Simulation summary

Task: estimate the r²SCAN result for CoPtP [P4/nmm, #129].
Answer: Fermi-level density of states g(EF) in the presence of SOC 0.25 per eV per atom and SOC-corrected cohesive energy 4.79 eV atom⁻¹